Simulation summary

r²SCAN+U predicts that NaAg2MnCl6 (P1) has an E above hull of 21 meV per atom, a DOS at EF of 0.19 per eV per atom, a band value of the electronic specific heat coefficient of 4.6 mJ/(mol K²) and a D_calc of 3.60 g/cm^3. r2SCAN predicts that ScTi5Ir6 (Immm, No. 71) has an E above hull of 29 meV per atom, a cohesion energy of 6.80 eV per atom, a DOS at EF of 0.86 per eV per atom, a band value of the electronic specific heat coefficient of 24.5 mJ/(mol K²), a D_calc of 13.12 g/cm^3 and a formation enthalpy with spin-orbit coupling of -0.949 eV per atom. r2SCAN gives CrP4 (C2/c, No. 15) an E above hull of 0.0 meV per atom, a cohesion energy of 3.72 eV per atom, a DOS at EF of 0.19 per eV per atom, a band value of the electronic specific heat coefficient of 2.20 mJ/(mol K²) and a D_calc of 3.72 g/cm^3. r2SCAN predicts that CaLaPt2Ga2 (P-3m1, No. 164) has an E above hull of 37 meV per atom, a cohesion energy of 4.86 eV per atom, a DOS at EF of 0.61 per eV per atom, a band value of the electronic specific heat coefficient of 8.70 mJ/(mol K²), a D_calc of 9.02 g/cm^3 and a formation enthalpy with spin-orbit coupling of -1.006 eV per atom. r2SCAN predicts that LaYAgZn (F-43m, No. 216) has an E above hull of 35 meV per atom, a cohesion energy of 3.39 eV per atom, a DOS at EF of 0.67 per eV per atom, a band value of the electronic specific heat coefficient of 6.36 mJ/(mol K²) and a D_calc of 6.56 g/cm^3. r2SCAN gives Sc2V2C3 (C2/m, No. 12) an E above hull of 0.0 meV per atom, a cohesion energy of 6.41 eV per atom, a DOS at EF of 0.52 per eV per atom, a band value of the electronic specific heat coefficient of 8.61 mJ/(mol K²) and a D_calc of 4.40 g/cm^3. r2SCAN gives BaAg2Au2 (I4/mmm, No. 139) an E above hull of 70 meV per atom, a cohesion energy of 3.34 eV per atom, a DOS at EF of 0.34 per eV per atom, a band value of the electronic specific heat coefficient of 4.00 mJ/(mol K²), a D_calc of 10.24 g/cm^3 and a formation enthalpy with spin-orbit coupling of -0.417 eV per atom. r2SCAN gives Sc2Zr2CBi2 (I4/mmm, No. 139) an E above hull of 114 meV per atom, a cohesion energy of 5.21 eV per atom, a DOS at EF of 0.73 per eV per atom, a band value of the electronic specific heat coefficient of 12.11 mJ/(mol K²), a D_calc of 7.50 g/cm^3 and a formation enthalpy with spin-orbit coupling of -0.669 eV per atom. r2SCAN predicts that La2NiPt3Sb4 (P-4m2) has an E above hull of 54 meV per atom, a cohesion energy of 4.88 eV per atom, a DOS at EF of 0.32 per eV per atom, a band value of the electronic specific heat coefficient of 7.5 mJ/(mol K²), a D_calc of 10.4 g/cm^3 and a formation enthalpy with spin-orbit coupling of -0.888 eV per atom. r2SCAN predicts that Sc5PtAu4 (P4/mmm, No. 123) has an E above hull of 6 meV per atom, a cohesion energy of 4.90 eV per atom, a DOS at EF of 0.57 per eV per atom, a band value of the electronic specific heat coefficient of 13.5 mJ/(mol K²), a D_calc of 10.54 g/cm^3 and a formation enthalpy with spin-orbit coupling of -0.967 eV per atom. r2SCAN gives Co4PtGa5 (P4/mmm, No. 123) an E above hull of 58 meV per atom, a cohesion energy of 4.12 eV per atom, a DOS at EF of 0.33 per eV per atom, a band value of the electronic specific heat coefficient of 7.8 mJ/(mol K²), a D_calc of 10.52 g/cm^3 and a formation enthalpy with spin-orbit coupling of -0.238 eV per atom. r2SCAN predicts that Fe3Rh4Ir (Pmma) has an E above hull of 78 meV per atom, a cohesion energy of 5.47 eV per atom, a DOS at EF of 0.73 per eV per atom, a band value of the electronic specific heat coefficient of 13.84 mJ/(mol K²), a D_calc of 11.99 g/cm^3 and a formation enthalpy with spin-orbit coupling of -0.109 eV per atom. r2SCAN gives Dy6SbO12 (R-3, No. 148) an E above hull of 22 meV per atom, a DOS at EF of 0.41 per eV per atom, a band value of the electronic specific heat coefficient of 18.2 mJ/(mol K²), a D_calc of 8.34 g/cm^3 and a net magnetic moment excluding 4f moments of 1 μB per formula unit. r2SCAN gives Ni2RhPt8 (P-1, No. 2) an E above hull of 27 meV per atom, a cohesion energy of 5.53 eV per atom, a DOS at EF of 1.10 per eV per atom, a band value of the electronic specific heat coefficient of 28.6 mJ/(mol K²), a D_calc of 18.5 g/cm^3 and a formation enthalpy with spin-orbit coupling of -0.048 eV per atom. r2SCAN predicts that YRu2Ga2B (P4/mmm) has an E above hull of 0.0 meV per atom, a cohesion energy of 5.43 eV per atom, a DOS at EF of 0.28 per eV per atom, a band value of the electronic specific heat coefficient of 4.02 mJ/(mol K²) and a D_calc of 7.84 g/cm^3. r2SCAN gives Ba2PdPt4As3 (P-4m2, No. 115) an E above hull of 114 meV per atom, a cohesion energy of 4.69 eV per atom, a DOS at EF of 0.50 per eV per atom, a band value of the electronic specific heat coefficient of 11.7 mJ/(mol K²), a D_calc of 11 g/cm^3 and a formation enthalpy with spin-orbit coupling of -0.711 eV per atom. r2SCAN predicts that La2Ni4IrGe3 (P-4m2, No. 115) has an E above hull of 78 meV per atom, a cohesion energy of 5.10 eV per atom, a DOS at EF of 0.82 per eV per atom, a band value of the electronic specific heat coefficient of 19.3 mJ/(mol K²), a D_calc of 8.99 g/cm^3 and a formation enthalpy with spin-orbit coupling of -0.580 eV per atom. r2SCAN predicts that HfTiMoCo (F-43m, No. 216) has an E above hull of 128 meV per atom, a cohesion energy of 5.49 eV per atom, a DOS at EF of 0.68 per eV per atom, a band value of the electronic specific heat coefficient of 6.40 mJ/(mol K²), a D_calc of 10.18 g/cm^3 and a formation enthalpy with spin-orbit coupling of -0.148 eV per atom. r2SCAN gives MgCoNi2C (P4/mmm, No. 123) an E above hull of 39 meV per atom, a cohesion energy of 4.74 eV per atom, a DOS at EF of 0.46 per eV per atom, a band value of the electronic specific heat coefficient of 5.45 mJ/(mol K²) and a D_calc of 6.49 g/cm^3. r2SCAN gives La3Pd3Au (C2/m, No. 12) an E above hull of 41 meV per atom, a cohesion energy of 4.77 eV per atom, a DOS at EF of 0.70 per eV per atom, a band value of the electronic specific heat coefficient of 11.55 mJ/(mol K²), a D_calc of 8.99 g/cm^3 and a formation enthalpy with spin-orbit coupling of -0.843 eV per atom. r²SCAN+rVV10 gives KPdP (P2_1/c, No. 14) an E above hull of 8 meV per atom, a cohesion energy of 3.53 eV per atom, a DOS at EF of 0.23 per eV per atom, a band value of the electronic specific heat coefficient of 1.62 mJ/(mol K²) and a D_calc of 4.13 g/cm^3. r²SCAN+rVV10 gives YAuBi2 (I4/mmm, No. 139) an E above hull of 85 meV per atom, a cohesion energy of 3.86 eV per atom, a DOS at EF of 0.38 per eV per atom, a band value of the electronic specific heat coefficient of 3.64 mJ/(mol K²), a D_calc of 11.31 g/cm^3 and a formation enthalpy with spin-orbit coupling of -0.531 eV per atom. r²SCAN+rVV10 predicts that BaGeSb (P-6m2, No. 187) has an E above hull of 137 meV per atom, a cohesion energy of 3.71 eV per atom, a DOS at EF of 0.43 per eV per atom, a band value of the electronic specific heat coefficient of 3.00 mJ/(mol K²), a D_calc of 5.63 g/cm^3 and a formation enthalpy with spin-orbit coupling of -0.683 eV per atom. r2SCAN gives cubic GaV4S8 an E above hull of 0.0 meV per atom, a cohesion energy of 4.61 eV per atom, a DOS at EF of 0.21 per eV per atom, a band value of the electronic specific heat coefficient of 6.5 mJ/(mol K²) and a D_calc of 3.85 g/cm^3. r2SCAN gives MgHf3Pd4 (P4/mmm, No. 123) an E above hull of 58 meV per atom, a cohesion energy of 5.29 eV per atom, a DOS at EF of 0.74 per eV per atom, a band value of the electronic specific heat coefficient of 13.92 mJ/(mol K²), a D_calc of 11.54 g/cm^3 and a formation enthalpy with spin-orbit coupling of -0.642 eV per atom. r2SCAN gives ordered Hf0.5Ti1.5Nb (C2/m, No. 12) an E above hull of 89 meV per atom, a cohesion energy of 5.47 eV per atom, a DOS at EF of 1.28 per eV per atom, a band value of the electronic specific heat coefficient of 9.09 mJ/(mol K²), a D_calc of 7.62 g/cm^3 and a formation enthalpy with spin-orbit coupling of 0.078 eV per atom. r2SCAN predicts that LaNi5B2 (Immm, No. 71) has an E above hull of 68 meV per atom, a cohesion energy of 5.29 eV per atom, a DOS at EF of 0.42 per eV per atom, a band value of the electronic specific heat coefficient of 8.00 mJ/(mol K²) and a D_calc of 8.08 g/cm^3. r2SCAN predicts that LaY3In4 (Pmma, No. 51) has an E above hull of 30 meV per atom, a cohesion energy of 3.84 eV per atom, a DOS at EF of 0.49 per eV per atom, a band value of the electronic specific heat coefficient of 9.20 mJ/(mol K²) and a D_calc of 6.54 g/cm^3. r2SCAN predicts that Cu4Au2Zn (I4/mmm, No. 139) has an E above hull of 78 meV per atom, a cohesion energy of 3.43 eV per atom, a DOS at EF of 0.27 per eV per atom, a band value of the electronic specific heat coefficient of 4.48 mJ/(mol K²), a D_calc of 11.6 g/cm^3 and a formation enthalpy with spin-orbit coupling of -0.026 eV per atom. r2SCAN gives ZrFe6P4 (P-6m2, No. 187) an E above hull of 45 meV per atom, a cohesion energy of 4.82 eV per atom, a DOS at EF of 0.17 per eV per atom, a band value of the electronic specific heat coefficient of 4.4 mJ/(mol K²) and a D_calc of 6.97 g/cm^3. r²SCAN+rVV10 predicts that Pd2CrSe6 (C2/m) has an E above hull of 44 meV per atom, a cohesion energy of 3.61 eV per atom, a DOS at EF of 0.27 per eV per atom, a band value of the electronic specific heat coefficient of 5.67 mJ/(mol K²) and a D_calc of 6.34 g/cm^3. r2SCAN gives PuAu2Zn3 (P6/mmm, No. 191) an E above hull of 0.0 meV per atom, a cohesion energy of 2.83 eV per atom, a DOS at EF of 1.04 per eV per atom, a band value of the electronic specific heat coefficient of 14.64 mJ/(mol K²), a D_calc of 12.45 g/cm^3 and a formation enthalpy with spin-orbit coupling of -0.416 eV per atom.